First-principles data

crystal, method, activation energy E_a for return to the lattice site [eV]
In knocked out of GaP at +2% strain, PBEsol with the dimer method, 0.187